{"compound": "Sn4Ti6Hf", "space_group": "R-3m, no. 166", "system": "(10-11) surface plane, terminated by a half-occupied layer of Hf over TiSn", "method": "r²SCAN", "electron work function [eV]": 4.07}
{"compound": "Ba3Sr2Bi3", "space_group": "P63/mcm", "method": "r2SCAN+rVV10", "normalized volume derivative of the magnetic moment, (V/M)(dM/dV)": 0.02, "bulk modulus [GPa]": 27.2}
{"compound": "TcCdO4Br", "space_group": "C2/m, no. 12", "method": "HSE", "calculated E_gap [eV]": 2.84}
{"compound": "Al3AgMg", "space_group": "P-1, no. 2", "method": "r²SCAN", "ħω_p (intraband, unscreened) [eV]": 6.62, "smallest principal value of unscreened ħω_p [eV]": 5.58, "lowest bulk plasmon energy [eV]": 13.92, "localized surface plasmon resonance quality factor −ε_1/ε_2 at 633 nm": 1.0, "fraction of incident sunlight absorbed by an opaque specimen [%]": 19, "visible light transmission (VLT) through a 10 nm film [%]": 12}
{"compound": "Fm-3m RbBr(100) on I4/mmm Ba2HfS4(001)", "method": "r2SCAN+rVV10 with HSE06 band edges", "VBO (RbBr − Ba2HfS4) [eV]": -2.31, "CBO (RbBr − Ba2HfS4) [eV]": 1.42}
{"compound": "Be3Al4N6", "space_group": "P63/mmc", "method": "HSE", "calculated smallest direct gap [eV]": 5.24, "calculated density [g/cm3]": 3.09, "energy above the convex hull of competing phases [meV per atom]": 117}
{"compound": "VWO4", "space_group": "I41md, no. 109", "system": "substitutional nitrogen impurity at the oxygen site (next to 2 V and 1 W), 4.17% N", "method": "r2SCAN-L", "N(E) within ~0.4 eV of E_F [states/eV per atom]": 0.380}
{"compound": "AgLaSrSe3", "space_group": "Cmcm, no. 63", "method": "B1WC", "calculated E_gap [eV]": 2.43}
{"compound": "Sc2Se3O10", "space_group": "P21/c, no. 14", "system": "substitutional chlorine impurity at the oxygen site, site 4e at 0.23 0.53 0.48", "method": "r2SCAN with HSE06 band edges", "number of unpaired electrons in the +1 charge state": 0.00, "number of unpaired electrons in the 0 charge state": 1, "number of unpaired electrons in the -1 charge state": 0.00}
{"compound": "RuYCaSrO6", "space_group": "Pc, no. 7", "system": "at 300 K", "method": "r²SCAN", "phononic part of the thermal conductivity [W m-1 K-1]": 2.8, "lattice thermal conductivity κ_pure of isotopically pure material [W m-1 K-1]": 2.8, "lattice thermal conductivity κ_L for 100 nm grains [W m-1 K-1]": 2.1, "thermal diffusivity of the lattice [mm²/s]": 1.1, "isochoric volumetric heat capacity [MJ/(m³ K)]": 2.53, "heat-capacity-weighted anharmonic linewidth-to-frequency ratio in percent": 2.8}
{"compound": "ScSI", "space_group": "Pmmn, no. 59", "method": "BEEF-vdW", "mean atomic volume [A^3/atom]": 32.3}
{"compound": "V3CrS8", "space_group": "P-6m2, no. 187", "method": "r2SCAN+rVV10", "avg. Bader charge (Cr) [e]": 1.25, "avg. Bader charge (V) [e]": 1.50, "avg. Bader charge (S) [e]": -0.72}
{"compound": "InAg2BS4", "space_group": "I-4, no. 82", "method": "r²SCAN", "Ag-projected ⟨ω_ph⟩ [1/cm]": 69, "In-projected ⟨ω_ph⟩ [1/cm]": 123, "B-projected ⟨ω_ph⟩ [1/cm]": 547, "S-projected ⟨ω_ph⟩ [1/cm]": 273}
{"compound": "Ba2Sn3O8", "space_group": "C2/m", "system": "interstitial Sn", "method": "r2SCAN with HSE06 band edges", "number of unpaired electrons in the +4 charge state": 0.00, "number of unpaired electrons in the +3 charge state": 1}
{"compound": "amorphous Sb5S48Te47", "method": "r2SCAN+rVV10", "remark": "a learned potential made the glass; this method failed its lab check; its conductivities tend to be low", "κ_AF at 100 K [W m-1 K-1]": 0.136, "κ_AF at 150 K [W m-1 K-1]": 0.142, "κ_AF at 200 K [W m-1 K-1]": 0.145, "κ_AF at 250 K [W m-1 K-1]": 0.146, "κ_AF at 400 K [W m-1 K-1]": 0.148, "κ_AF at 500 K [W m-1 K-1]": 0.148}
{"compound": "C16H13N3O5S", "space_group": "P-1, no. 2", "method": "r2SCAN+rVV10", "C 2p orbital occupancy per atom": 2.8, "centre of gravity of the occupied C 2p states with respect to the top of the valence band [eV]": -4.67, "H 1s orbital occupancy per atom": 0.7, "centre of gravity of the occupied H 1s states with respect to the top of the valence band [eV]": -5.74, "O 2p orbital occupancy per atom": 4.7, "centre of gravity of the occupied O 2p states with respect to the top of the valence band [eV]": -2.72}
{"compound": "CuTiF6", "space_group": "P-1", "method": "r²SCAN", "d_NN(Ti–F) [Å]": 1.83, "d_NN(Cu–F) [Å]": 1.92}
{"compound": "Pt2Ti2GeSi", "space_group": "R3m, no. 160", "system": "-1.5% uniaxial strain along [0001]", "method": "SevenNet-0 (machine-learned potential)", "E_strain [meV per atom]": 0.794, "uniaxial normal stress (compression negative) [GPa]": -0.962}
{"compound": "C16H14NPS2", "space_group": "Pc, no. 7", "method": "r2SCAN+rVV10", "N 2p orbital occupancy per atom": 3.0, "centre of gravity of the occupied N 2p states with respect to the top of the valence band [eV]": -6.42, "S 3p orbital occupancy per atom": 4.0, "centre of gravity of the occupied S 3p states with respect to the top of the valence band [eV]": -2.53}
{"compound": "HfV(PO4)3", "space_group": "R3c", "method": "HSE", "calculated E_gap [eV]": 2.63}
{"compound": "NpHgK2O6", "space_group": "C2/m, no. 12", "method": "r²SCAN", "mercury site moment [Bohr magnetons]": 0.15, "neptunium site moment [Bohr magnetons]": 0.10}
{"compound": "anatase titanium dioxide", "space_group": "I41/amd, no. 141", "system": "defect pair of a substitutional magnesium impurity at the titanium site and a substitutional yttrium impurity at the titanium site", "method": "HSE", "remark": "the host may rearrange around Mg_Ti–Y_Ti(0)", "magnetic moment (q = 0) [Bohr magnetons]": 1}
{"compound": "RuKO3", "space_group": "P21/m, no. 11", "method": "SevenNet-0 (machine-learned potential)", "lowest q = 0 optical phonon frequency ν_opt (minus sign if imaginary) [1/cm]": 50.31}
{"compound": "PdIrZr2", "space_group": "P21/m, no. 11", "method": "r²SCAN", "DOS at E_F with SOC [per eV per atom]": 0.71}
{"compound": "BaSiN2", "space_group": "I-42d, no. 122", "system": "+1.6% biaxial strain in the (110) plane", "method": "GGA-PBEsol", "lowest q = 0 optical phonon frequency ν_opt (minus sign if imaginary) [1/cm]": 60.95, "mean electronic dielectric constant ε_∞": 6.200, "isotropically averaged refractive index n(λ → ∞)": 2.490}
{"compound": "PaIBr3", "space_group": "C2/m, no. 12", "method": "r2SCAN+rVV10", "net spin moment [Bohr magnetons per atom]": 0.00}
{"compound": "C12H12BiI3N2", "space_group": "P-1, no. 2", "method": "r2SCAN+rVV10", "energy above the convex hull [meV per atom]": 170, "cohesive energy per atom [eV atom⁻¹]": 4.66, "calculated density [g/cm3]": 2.98, "formation energy with SOC [eV atom⁻¹]": -0.084}
{"compound": "Bi4InTe7", "space_group": "P-3m1", "method": "r2SCAN+rVV10", "Bi 6s orbital occupancy per atom": 2.0, "normalized first moment of the occupied Bi 6s projected density of states about E_F [eV]": -11.19, "Bi 6p orbital occupancy per atom": 2.6, "In 5s orbital occupancy per atom": 1.4, "normalized first moment of the occupied In 5s projected density of states about E_F [eV]": -4.72, "In 5p orbital occupancy per atom": 1.6}
{"compound": "CuZnHgBSe4", "space_group": "I-4", "system": "on the lattice of CuZnHgBS4", "method": "GGA-PBEsol", "lowest q = 0 optical phonon frequency ν_opt (minus sign if imaginary) [1/cm]": -31.04}
{"compound": "Al3Te5", "space_group": "P21/c", "method": "r²SCAN", "calculated density [g/cm3]": 4.49, "energy above the convex hull of competing phases [meV per atom]": 35, "cohesive energy per atom [eV atom⁻¹]": 3.26}
{"compound": "Ta2Ti2C3", "space_group": "C2/m, no. 12", "method": "r²SCAN", "second-order elastic constant C46 [GPa]": 6.5}
{"compound": "W (110) on polar orthorhombic hafnia-structured HfO2 (100)", "method": "r2SCAN+rVV10", "remark": "this method failed a lab check: a work of adhesion's change between two substrates", "work of separation [J m-2]": 2.09, "work of adhesion (capped at twice the metal surface energy) [J m-2]": 2.09, "Young contact angle θ_Y [deg]": 118}